Calculated properties

With HSE06 hybrid DFT, we obtain for NiSiAsO [P4/nmm, no. 129] a calculated energy band gap of 0.00 eV.
With r²SCAN + SOC, we obtain for hole-type charge carriers in Sr2PN3 [Cmce, no. 64] a maximum S²σ/τ at 300 K of 10 ×10¹⁰ W/(m K² s), a maximum S²σ/τ at 600 K of 25 ×10¹⁰ W/(m K² s) and a maximum S²σ/τ at 900 K of 37 ×10¹⁰ W/(m K² s).
Calculations on MnRu2As [Fm-3m, no. 225] with r2SCAN meta-GGA yield a n(As 4p) per atom summed over filled states of 3.4 and a band center ε_4p − EF of occupied As states of -5.92 eV.
With r2SCAN meta-GGA, we obtain for crystalline Os deposited on a-ZrO2, with 2 O/nm² at the interface (remark: a learned potential made the glass; this method failed its lab check) an effective metal work function of 4.821 eV.
With r²SCAN, against HSE06's band edges, we obtain for N on the O site in LaYO2(O2) [Cm, no. 8] a donor depth below Ec of 3.58 eV and an acceptor energy level EA measured from the top of the valence band of 2.77 eV.
Calculations on Sc2Ni8P [Amm2, no. 38] with r2SCAN meta-GGA yield a plasma frequency ωp of 2.96 eV, an rms band velocity at the Fermi level of 2.50 ×10⁵ m/s, a product of resistivity and mean free path of 15.5 ×10⁻¹⁶ Ω m², a lowest plasma frequency ωp of 2.53 eV, a maximum Drude plasma frequency of 3.28 eV and an electrical resistivity times electron mean free path (ρ·λ) for transport along the best axis of 12.5 ×10⁻¹⁶ Ω m².
With r²SCAN+rVV10, we obtain for La6As3Te2Se [C2/m] a Bader volume averaged over La sites of 23.7 Å^3, a Bader volume averaged over As sites of 35.5 Å^3, a Bader volume averaged over Te sites of 41.6 Å^3 and a Bader volume averaged over Se sites of 35.8 Å^3.
Calculations on HfIr3(110)/ZnGeAs2(110) with r²SCAN+rVV10 with HSE06 band edges (remark: this method failed a lab check: a barrier's change between two metals on one substrate) yield an electron Schottky barrier of 0.75 eV and a hole Schottky barrier of 0.27 eV.
Calculations on Sc6AsP2Sb3 [C2/m] (-1% biaxial strain in the (010) plane) with r2SCAN meta-GGA yield a lattice parameter a of 6.758 Å, a cell length b of 11.90 Å, a c of 6.914 Å, a D_calc of 4.874 g cm⁻³, a mean distance to the closest neighbouring atom of 2.732 Å and a minimum first-shell distance around P of 2.672 Å.
Calculations on Cs2NaGdP2 [Ibam, no. 72] with r²SCAN+rVV10 yield a B/G of 2.14, a longitudinal wave velocity of 3.09 km s⁻¹, a shear sound velocity of 1.66 km s⁻¹, a mean sound velocity vm of 1.85 km s⁻¹, a ΘD of 171 K and a κph,min of 0.34 W/(m·K).
With r²SCAN with HSE06 band edges, we obtain for As vacancy in BaMg5As4 [P-3m1] (site 2d at 1/3 2/3 0.39) (remark: further charges may be stable) a no. of unpaired electrons for defect charge +3 of 0.00, a no. of unpaired electrons for defect charge +2 of 1 and a no. of unpaired electrons for defect charge +1 of 0.00.
Calculations on Ba2BiCuO6 [I4/mmm, no. 139] with r2SCAN meta-GGA yield an onset of interband transitions of 0.39 eV, a fraction of incident sunlight absorbed by an opaque specimen of 62 %, a daylight transmittance of a 10 nm film of 61 %, a spectral width of the indefinite-permittivity range of 0.00 eV and a mean imaginary part of the interband dielectric function from 800 to 2500 nm of 14.
Calculations on hole-type charge carriers in PbGe(PO4)2 [C2/c, no. 15] with r²SCAN + SOC yield a 900 K Seebeck coefficient when doped to 1e+18 carriers per cubic centimeter of 752 μV/K, a 900 K Seebeck coefficient when doped to 1e+19 carriers per cubic centimeter of 554 μV/K, a 900 K Seebeck coefficient when doped to 1e+20 carriers per cubic centimeter of 356 μV/K and a 900 K Seebeck coefficient when doped to 1e+21 carriers per cubic centimeter of 169 μV/K.
With r²SCAN+U, we obtain for Ca3Mn2WO9 [P21/c, no. 14] an avg. Bader charge (Ca) of 1.61 e, an avg. Bader charge (Mn) of 1.83 e, an avg. Bader charge (W) of 3.18 e and an avg. Bader charge (O) of -1.30 e.
Calculations on Sr4MnTaO8 [Cmmm, no. 65] with r²SCAN+U shifted to the HSE06 gap yield a na(589 nm) of 2.00, a refractive index nb at 589 nm of 2.03 and a refractive index along the c axis at 589 nm of 2.00.
Calculations on GeSi [P-6m2, no. 187] with HSE06 hybrid DFT yield a calculated energy band gap of 0.90 eV. Measurements on Si0.5Ge0.5 (alloy, amorphous) find an optical gap of 1.43 eV (film, hydrogenated a-Si,Ge:H, about 50 at.% Ge, magnetron sputtered, Tauc plot).
Calculations on LaSc2Mg9 [R-3m] with r2SCAN meta-GGA yield an enthalpy of formation of -0.03 eV/atom.
With r2SCAN meta-GGA, we obtain for Zn3SiAs2S2 [P-4m2, no. 115] a volume per atom of 20.5 Å^3/atom.
With r2SCAN meta-GGA, we obtain for TaVCr4 [F-43m, no. 216] an electronic DOS at the Fermi energy of 1.02 per eV per atom.
Calculations on Ga3AlN4 [P3m1, no. 156] with HSE06 hybrid DFT yield a net magnetization of 0.00 Bohr magnetons per atom.
Calculations on CaRh3Sn2 [P6mm, no. 183] with r2SCAN meta-GGA (remark: metallic, and in good metals electrons carry most of the heat) yield a B/G of 1.91, a longitudinal wave velocity of 4.97 km s⁻¹, a shear sound velocity of 2.76 km s⁻¹, a mean sound velocity vm of 3.07 km s⁻¹, a ΘD of 337 K and a κph,min of 0.79 W/(m·K).
Calculations on CdScF5 [C2/c, no. 15] with r²SCAN + SOC yield a magnitude of the valence-band spin splitting of 0.00 meV, a linear-in-k valence-band spin-splitting parameter of 0.00 eV Å, a conduction-electron spin splitting of 0.00 meV and a k-linear conduction-band spin-splitting coefficient of 0.00 eV Å.
With r²SCAN+rVV10, we obtain for SbPoCl [P63mc, no. 186] (at 300 K) a median mean free path of heat carriers of 13 nm, a median group velocity of heat-carrying phonons of 1.4 km s⁻¹ and a τ_median of heat-conducting phonons of 9.2 ps.
With r²SCAN+rVV10, we obtain for Y4GaGeTe2 [P2/m] a modulus of rigidity (G) of 27.1 GPa, a Young's modulus of elasticity of 71.2 GPa, a lateral contraction ratio ν of 0.31, a D_calc of 5.71 g cm⁻³, a bulk modulus under hydrostatic loading of 63.7 GPa and an AU of 5.6.
Calculations on the RbCdBr3 (011) surface [Pnma, no. 62] (Br-terminated, with Cd beneath, from the bulk band edges) with HSE06 hybrid DFT yield a surface ionization potential of 7.40 eV.
Calculations on Ca2Au3Ga [R-3m, no. 166] with r²SCAN+rVV10 yield a volume per atom of 20.3 Å^3/atom.
With r2SCAN meta-GGA, we obtain for Ag3Bi2SnSe6 [C2/m] an imaginary dielectric function ε2 (interband only) at 0.5 eV of 0.50, an imaginary dielectric function ε2 (interband only) at 0.75 eV of 18, an imaginary dielectric function ε2 (interband only) at 1 eV of 6.5, an imaginary dielectric function ε2 (interband only) at 1.25 eV of 5.7, an imaginary dielectric function ε2 (interband only) at 1.5 eV of 6.2 and an imaginary dielectric function ε2 (interband only) at 2 eV of 14.
With HSE06+D3, we obtain for C4H2N4S4 [C2/c, no. 15] a calculated minimum direct band gap of 4.566 eV.
With r2SCAN meta-GGA, we obtain for the Ta4MoC4 (001) surface [I4/m, no. 87] (slab: large) a hydrogen adsorption energy calculated with the r²SCAN functional of -0.45 eV.
With DFT-LDA, we obtain for GeSe2 [I41/amd, no. 141] (remark: without LO-TO splitting) a highest phonon wavenumber at q = 0 (without LO–TO splitting) of 159 cm⁻¹.
With r²SCAN and HSE06, we obtain for K4CuV5O15Cl [P4] a highest polar LO phonon frequency of 1060 cm⁻¹.
With r²SCAN + SOC, we obtain for hole-type charge carriers in NbRuSb half-Heusler (remark: The undoped crystal's own electrons and holes change the coefficient by 10 μV/K or more up to 10¹⁸ per cm³ at 600 K and up to 10¹⁹ at 900 K, and the second set's often at heavier doping and lower temperature too. Those values, of which some even have their sign reversed, hang on the gap, and on giving electrons and holes the same relaxation time. HSE06 gives these bands a gap of 1.00 eV) a maximum S²σ/τ at 300 K of 27 ×10¹⁰ W/(m K² s), a maximum S²σ/τ at 600 K of 76 ×10¹⁰ W/(m K² s) and a maximum S²σ/τ at 900 K of 130 ×10¹⁰ W/(m K² s).